{"formula": "CaAlInO4", "sg": "P21/m", "xc": "DFT (r2SCAN)", "unit cell volume [Å³]": 169.8, "number of atoms in the cell": 14}
{"formula": "Cd5SnS4Se2", "sg": "P-3m1", "xc": "r2SCAN+rVV10", "unit cell volume [Å³]": 258.3, "number of atoms in the cell": 12, "volume per atom [Å³]": 21.53}